Computed values

hafnon (HfSiO4), Va_Si-Va_O associate / r2SCAN (remark: the host may rearrange around v_O–v_Si(+1); v_O–v_Si can rearrange into a lower defect) / metastable transition level above valence band (+1/0) 1.76 eV